{"compound": "Ag2GeTe2S", "space_group": "Cmc21", "method": "r²SCAN+rVV10 and r²SCAN", "remark": "signs depend on the cell's orientation", "piezoelectric constant d15 [pC/N]": -9.7, "piezoelectric constant d24 [pC/N]": 4.9, "piezoelectric constant d31 [pC/N]": 6.0, "piezoelectric constant d32 [pC/N]": -4.3, "piezoelectric constant d33 [pC/N]": -6.0}
{"compound": "PdAgO2", "space_group": "Pmmm", "system": "+1% biaxial strain in the (001) plane", "method": "DFT (PBEsol)", "remark": "without LO-TO splitting", "maximum zone-center phonon frequency (no LO-TO splitting) [cm^-1]": 545}
{"compound": "amorphous Si68Ba16Al10P6 oxide", "method": "r²SCAN+rVV10", "remark": "a learned potential made the glass", "mass density [g/cm^3]": 2.96}
{"compound": "V2FePt9", "space_group": "P4/mmm", "method": "DFT (r2SCAN)", "DOS at the Fermi level [per eV per atom]": 0.71}
{"compound": "BaCu4As2", "space_group": "Cmmm", "system": "+2.4% biaxial strain in the (100) plane", "method": "DFT (r2SCAN)", "remark": "doubtful", "ΔE vs. the undeformed cell [meV/atom]": 8.919}
{"compound": "Ca2Zn2Sn", "space_group": "Immm", "method": "DFT (r2SCAN)", "magnitude of e²qQ/h at the Zn site [MHz]": 3.49, "highest ν_NQR(Zn) [MHz]": 0.998, "Vzz(Sn) [×10²¹ V/m²]": -2.59, "EFG asymmetry parameter η at the Sn site": 0.11}
{"compound": "Sr2Tc2Si2C", "space_group": "C2/m", "method": "DFT (r2SCAN)", "4d-projected local density of states at the Fermi level per eV per strontium atom": 0.39, "4d-projected local density of states at the Fermi level per eV per technetium atom": 1.11, "3p-projected local density of states at the Fermi level per eV per silicon atom": 0.25, "2p-projected local density of states at the Fermi level per eV per carbon atom": 0.13}
{"compound": "ordered Hf0.5Ti0.5Zn2", "space_group": "F-43m", "method": "DFT (r2SCAN)", "total DOS at the Fermi energy calculated with SOC [per eV per atom]": 0.39, "spin-orbit-corrected cohesive energy E_coh [eV per atom]": 3.06}
{"compound": "BaInGeF", "space_group": "P4/nmm", "system": "at 300 K", "method": "r²SCAN+rVV10", "remark": "metallic, and in good metals electrons carry most of the heat; the lattice part leaves out scattering by electrons, so may be too high", "lattice thermal conductivity κL of an individual 100 nm crystallite along the a axis [W/m-K]": 2.7, "lattice thermal conductivity along the b axis within a single 100 nm grain [W/m-K]": 2.7, "intragranular κ_lat along the c axis (grain size 100 nm) [W/m-K]": 1.4}
{"compound": "In3Ga2Tl2P7", "space_group": "R3m", "method": "GFN1-xTB (tight binding)", "average volume per atom [Å^3/atom]": 26.0}
{"compound": "MnNiSb6", "space_group": "C2/m", "method": "DFT (r2SCAN)", "3d-projected local density of states at the Fermi level per eV per manganese atom": 0.61, "3d-projected local density of states at the Fermi level per eV per nickel atom": 0.54, "5s-projected local density of states at the Fermi level per eV per antimony atom": 0.063, "5p-projected local density of states at the Fermi level per eV per antimony atom": 0.31}
{"compound": "KCuThSe2S", "space_group": "Cmcm", "method": "r²SCAN+rVV10", "electron DOS effective mass [mₑ]": 0.91, "conduction band effective density of states Nc at 300 K [cm⁻³]": 2.2e+19, "energy offset of the second conduction band from the first [eV]": 0.22, "effective mass (holes) [mₑ]": 2.4, "m*_DOS,h [mₑ]": 2.9, "hole effective density of states (Nv) at 300 K [cm⁻³]": 1.2e+20}
{"compound": "GdGaGe2O7", "space_group": "P21/c", "system": "at 300 K", "method": "DFT (r2SCAN)", "lattice thermal conductivity κL of an individual 100 nm crystallite along the a axis [W/m-K]": 2.7, "lattice thermal conductivity along the b axis within a single 100 nm grain [W/m-K]": 3.5, "intragranular κ_lat along the c axis (grain size 100 nm) [W/m-K]": 2.8}
{"compound": "KUNb6Cl18", "space_group": "R3", "method": "r²SCAN+U", "minimum Nb–Cl interatomic distance [angstrom]": 2.45, "minimum U–Cl interatomic distance [angstrom]": 2.76, "minimum K–Cl interatomic distance [angstrom]": 3.46}
{"compound": "CaNiCuZn", "space_group": "R3m", "method": "DFT (r2SCAN)", "free-carrier plasma energy without interband screening [eV]": 5.61, "lowest principal unscreened plasma frequency [eV]": 3.48, "lowest plasmon frequency [eV]": 6.41, "LSPR quality factor −ε′/ε″ (λ = 633 nm)": 0.68, "fraction of incident sunlight absorbed by an opaque specimen [%]": 34, "visible light transmission (VLT) through a 10 nm film [%]": 39}
{"compound": "GaSiTe", "space_group": "R-3m", "system": "electrons", "method": "r²SCAN + SOC", "remark": "The undoped crystal's own electrons and holes change the coefficient by 10 μV/K or more up to 10¹⁸ per cm³ at 900 K, and the second set's often at heavier doping and lower temperature too. Those values hang on the gap, and on giving electrons and holes the same relaxation time. r2SCAN usually makes a gap too narrow. HSE06 gives these bands a gap of 1.08 eV", "maximum power factor divided by relaxation time at 300 K [×10¹⁰ W/(m K² s)]": 14, "maximum power factor divided by relaxation time at 600 K [×10¹⁰ W/(m K² s)]": 44, "maximum power factor divided by relaxation time at 900 K [×10¹⁰ W/(m K² s)]": 85}
{"compound": "CaMg2N2 (0001) [P-3m1] grown on YPO4 (100) [I41/amd]", "method": "r²SCAN+rVV10", "work of separation [J/m2]": 1.05, "minimum distance across the interface d_min [angstrom]": 2.01, "interface dipole (ID) [eV]": -1.80}
{"compound": "Gd2ZrO5", "space_group": "Cmcm", "method": "hybrid DFT (HSE06)", "calculated minimum direct energy gap [eV]": 5.59, "calculated band gap with SOC [eV]": 5.46}
{"compound": "RhSF", "space_group": "P21/c", "method": "r²SCAN shifted to the HSE06 gap", "static refractive index n(0)": 3.17, "optical dielectric constant": 10.1, "real refractive index (589 nm)": 4.19, "optical anisotropy Δn in the long-wavelength limit": 0.329, "birefringence at 589 nm": 0.965, "direct absorption edge (α = 1 μm⁻¹) [eV]": 1.86}
{"compound": "Zr3NiPt2ZnGa2", "space_group": "Amm2", "method": "DFT (r2SCAN)", "Vzz(Ni) [×10²¹ V/m²]": 3.58, "EFG asymmetry parameter η at the Ni site": 0.77, "magnitude of e²qQ/h at the Ni site [MHz]": 14.0, "highest ν_NQR(Ni) [MHz]": 7.68, "Vzz(Zn) [×10²¹ V/m²]": -1.54, "EFG asymmetry parameter η at the Zn site": 0.95}
{"compound": "GaGe2Bi", "space_group": "I-42d", "system": "substitutional Al impurity at the Ge site, 1 in 16", "method": "DFT (r2SCAN)", "unit-cell parameter a [angstrom]": 6.013, "lattice constant c [angstrom]": 12.17, "⟨dNN⟩ (dopant site, 4-fold coordination) [angstrom]": 2.628, "relative change in volume per atom [%]": 0.063}
{"compound": "Co2NiRh5", "space_group": "I4/mmm", "method": "DFT (r2SCAN)", "Vzz(Co) [×10²¹ V/m²]": 2.86, "EFG asymmetry parameter η at the Co site": 0.87, "magnitude of e²qQ/h at the Co site [MHz]": 29.1, "highest ν_NQR(Co) [MHz]": 5.73, "Vzz(Ni) [×10²¹ V/m²]": 0.90, "EFG asymmetry parameter η at the Ni site": 0.00}
{"compound": "Mg3Al5", "space_group": "P63/mmc", "method": "DFT (r2SCAN)", "imaginary dielectric function ε2 (interband only) at 0.5 eV": 180, "imaginary dielectric function ε2 (interband only) at 0.75 eV": 155, "imaginary dielectric function ε2 (interband only) at 1 eV": 111, "imaginary dielectric function ε2 (interband only) at 1.25 eV": 81, "imaginary dielectric function ε2 (interband only) at 1.5 eV": 48, "imaginary dielectric function ε2 (interband only) at 2 eV": 24}
{"compound": "Nb2AlC MAX phase", "space_group": "P63/mmc", "method": "DFT (r2SCAN)", "one-dimensional rms displacement of Nb atoms at 0 K [angstrom]": 0.031, "one-dimensional rms displacement of Al atoms at 0 K [angstrom]": 0.053, "one-dimensional rms displacement of C atoms at 0 K [angstrom]": 0.050}